{"compound": "Zr2TiC", "space_group": "P-6m2", "method": "HISS", "calculated band gap [eV]": 0.0}
{"compound": "CuCd2InS4", "space_group": "I-42m", "method": "HSE06 hybrid DFT", "calculated band gap [eV]": 1.5}
{"compound": "K2Cu4O3", "space_group": "I-4m2", "method": "HSEsol", "calculated band gap [eV]": 2.5}
{"compound": "ordered Si0.5Ge0.5", "space_group": "P-3m1", "method": "BEEF-vdW", "remark": "doubtful: the gap is so narrow that the bands may be crossed or inverted", "calculated band gap [eV]": 0.1, "measured": "Si0.5Ge0.5 (alloy, amorphous): optical gap 1.45 eV (film, hydrogenated a-Si,Ge:H, about 50 at.% Ge, glow discharge, Tauc plot)"}
{"compound": "Ra2SrN2", "space_group": "P-3m1", "method": "HSE06 hybrid DFT", "calculated band gap [eV]": 0.1}
{"compound": "dirubidium molybdate", "space_group": "Pnma", "method": "r2SCAN+U", "calculated band gap [eV]": 5.1}
{"compound": "Y2C3Se", "space_group": "C2/m", "method": "r2SCAN meta-GGA", "calculated band gap [eV]": 1.7}
{"compound": "WTi3C4(100) surface", "space_group": "I4/mmm", "system": "8.6 Å thick film", "method": "HSE06 hybrid DFT", "calculated band gap [eV]": 0.0}
{"compound": "Fr4PdSi2O7", "space_group": "P-1", "method": "HSE06 hybrid DFT", "calculated band gap [eV]": 3.9}
{"compound": "Cr2FeGa", "space_group": "F-43m", "method": "PBEsol+DMFT", "calculated band gap [eV]": 0.0}
{"compound": "Cd4Hf3SnO12", "space_group": "P-1", "system": "-1.5% uniaxial strain along [001]", "method": "r2SCAN meta-GGA", "calculated band gap [eV]": 2.8}
{"compound": "Sb4N6Se", "space_group": "Pnnm", "system": "under 2 GPa pressure", "method": "DFT-LDA", "calculated band gap [eV]": 0.0}